First-principles data

| crystal | space group | system | method | surface energy per unit area [J/m²] |
|---|---|---|---|---|
| orthorhombic CrNbP (001) surface | Pnma, No. 62 | outermost layer Cr, subsurface P | r²SCAN | 2.1 |